At the r²SCAN level, Ba2In2O5 (I-42m) (remark: signs depend on the cell's orientation) shows a 63 component of the linear electro-optic tensor r of -7.49 pm/V and a 41 component of the linear electro-optic tensor r of -5.69 pm/V.

According to r²SCAN, AgYSe<sub>2</sub> (P2<sub>1</sub>2<sub>1</sub>2<sub>1</sub>) (remark: signs depend on the cell's orientation) has a 63 component of the linear electro-optic tensor r of 1.47 pm/V, a 41 component of the linear electro-optic tensor r of 1.42 pm/V and a 52 component of the linear electro-optic tensor r of 1.17 pm/V.

At the r²SCAN level, MgSc2HfO6 (R3) (remark: signs depend on the cell's orientation) shows a 33 component of the linear electro-optic tensor r of 2.22 pm/V, a 11 component of the linear electro-optic tensor r of -1.76 pm/V, a 22 component of the linear electro-optic tensor r of -1.40 pm/V, a 13 component of the linear electro-optic tensor r of -1.25 pm/V, a 51 component of the linear electro-optic tensor r of -1.14 pm/V and a 41 component of the linear electro-optic tensor r of -0.16 pm/V.

According to r²SCAN and r²SCAN+rVV10, ZnMgTe<sub>2</sub> (Cm) (remark: signs depend on the cell's orientation) has a 23 component of the linear electro-optic tensor r of -0.55 pm/V, a 42 component of the linear electro-optic tensor r of -0.46 pm/V, a 53 component of the linear electro-optic tensor r of 0.14 pm/V and a 31 component of the linear electro-optic tensor r of 0.14 pm/V.

At the r²SCAN level, BaSO<sub>3</sub> (Pm) (remark: signs depend on the cell's orientation) shows a 11 component of the linear electro-optic tensor r of 1.76 pm/V, a 62 component of the linear electro-optic tensor r of -1.48 pm/V, a 31 component of the linear electro-optic tensor r of 1.14 pm/V, a 53 component of the linear electro-optic tensor r of 1.04 pm/V, a 21 component of the linear electro-optic tensor r of -0.99 pm/V and a 13 component of the linear electro-optic tensor r of -0.41 pm/V.

At the r²SCAN and r²SCAN+rVV10 level, AlInZnTe<sub>2</sub>Se<sub>2</sub> (P1) (remark: signs depend on the cell's orientation) shows a 43 component of the linear electro-optic tensor r of 0.66 pm/V, a 23 component of the linear electro-optic tensor r of -0.64 pm/V, a 32 component of the linear electro-optic tensor r of 0.60 pm/V, a 51 component of the linear electro-optic tensor r of 0.58 pm/V, a 31 component of the linear electro-optic tensor r of 0.55 pm/V and a 22 component of the linear electro-optic tensor r of 0.55 pm/V.

According to r²SCAN and r²SCAN+rVV10, Sb6O5F8 (P1) (remark: signs depend on the cell's orientation) has a 21 component of the linear electro-optic tensor r of 1.71 pm/V, a 13 component of the linear electro-optic tensor r of -1.39 pm/V, a 53 component of the linear electro-optic tensor r of -1.21 pm/V, a 31 component of the linear electro-optic tensor r of -1.08 pm/V, a 62 component of the linear electro-optic tensor r of -0.69 pm/V and a 63 component of the linear electro-optic tensor r of -0.27 pm/V.

At the r²SCAN level, PdF<sub>4</sub> (Fdd2) (remark: signs depend on the cell's orientation) shows a 51 component of the linear electro-optic tensor r of 5.63 pm/V, a 13 component of the linear electro-optic tensor r of 4.42 pm/V, a 42 component of the linear electro-optic tensor r of 3.89 pm/V, a 23 component of the linear electro-optic tensor r of 3.20 pm/V and a 33 component of the linear electro-optic tensor r of -1.34 pm/V.

At the r²SCAN level, Ca2WO5 (C2) (remark: signs depend on the cell's orientation) shows a 22 component of the linear electro-optic tensor r of 2.23 pm/V, a 61 component of the linear electro-optic tensor r of 2.07 pm/V, a 32 component of the linear electro-optic tensor r of 1.24 pm/V, a 43 component of the linear electro-optic tensor r of 1.00 pm/V, a 12 component of the linear electro-optic tensor r of 0.59 pm/V and a 52 component of the linear electro-optic tensor r of -0.24 pm/V.

According to r²SCAN, AgCuGa2O4 (P-6m2) (remark: signs depend on the cell's orientation) has a 22 component of the linear electro-optic tensor r of -0.22 pm/V.